[r2SCAN+U] monoclinic Ca₂YWO₆ (calcium yttrium tungsten oxide) (C2/m): distance to the convex hull = 83 meV atom⁻¹, crystallographic density Dx = 5.64 g/cm³
[r2SCAN+U+rVV10] tetragonal Cs₂MnAuCl₆ (cesium manganese gold chloride) (I4/mmm): distance to the convex hull = 50 meV atom⁻¹, crystallographic density Dx = 4.42 g/cm³, formation enthalpy with spin-orbit coupling = -1.564 eV/atom